DFT results

CaPuO2Br (No. 11) by DFT-r2SCAN => electron DOS effective mass 8.4 mₑ, CB effective density of states at room temperature 6.1e+20 cm⁻³, ΔE to next CB (same spin) 0.32 eV, hole effective mass mp* 35 mₑ, effective hole mass for density of states calculations 26 mₑ, valence-band effective DOS at room temperature 3.3e+21 cm⁻³
Th2N2Po (No. 139) by DFT-r2SCAN => electron DOS effective mass 1.7 mₑ, CB effective density of states at room temperature 5.4e+19 cm⁻³, gap to the next-higher conduction band 0.17 eV, hole effective mass mp* 0.41 mₑ, effective hole mass for density of states calculations 2.7 mₑ, valence-band effective DOS at room temperature 1.1e+20 cm⁻³
C6H4Br2S (No. 14) by r²SCAN+rVV10 => electron DOS effective mass 8.4 mₑ, CB effective density of states at room temperature 6.1e+20 cm⁻³, gap to the next-higher conduction band 0.00 eV, hole effective mass mp* 2.6 mₑ, effective hole mass for density of states calculations 5.0 mₑ, valence-band effective DOS at room temperature 2.8e+20 cm⁻³
barium lanthanum cobalt oxide BaLaCoO4 (No. 19) by r²SCAN+U => electron DOS effective mass 11 mₑ, CB effective density of states at room temperature 9e+20 cm⁻³, ΔE to next CB (same spin) 0.00 eV, hole effective mass mp* 12 mₑ, effective hole mass for density of states calculations 15 mₑ, valence-band effective DOS at room temperature 1.4e+21 cm⁻³
V3AsTe3 (No. 176) by DFT-r2SCAN => electron DOS effective mass 7.5 mₑ, CB effective density of states at room temperature 5.1e+20 cm⁻³, ΔE to next CB (same spin) 0.00 eV, hole effective mass mp* 1.2 mₑ, effective hole mass for density of states calculations 3.5 mₑ, valence-band effective DOS at room temperature 1.7e+20 cm⁻³
strontium titanium fluoride SrTi2F11 (No. 2) by DFT-r2SCAN => electron DOS effective mass 23 mₑ, CB effective density of states at room temperature 2.7e+21 cm⁻³, ΔE to next CB (same spin) 0.00 eV, effective hole mass for density of states calculations 20 mₑ, valence-band effective DOS at room temperature 2.3e+21 cm⁻³, energy offset ΔE to the next same-spin valence band 0.00 eV
C8H12BClN4Se2Zn (No. 2) by r²SCAN+rVV10 => electron DOS effective mass 2.0 mₑ, CB effective density of states at room temperature 7.3e+19 cm⁻³, gap to the next-higher conduction band 0.13 eV, hole effective mass mp* 4.1 mₑ, effective hole mass for density of states calculations 3.3 mₑ, valence-band effective DOS at room temperature 1.5e+20 cm⁻³
La2ScAlS6 (P21/c) by DFT-r2SCAN => electron DOS effective mass 1.9 mₑ, CB effective density of states at room temperature 6.5e+19 cm⁻³, gap to the next-higher conduction band 0.00 eV, hole effective mass mp* 0.75 mₑ, effective hole mass for density of states calculations 0.83 mₑ, valence-band effective DOS at room temperature 1.9e+19 cm⁻³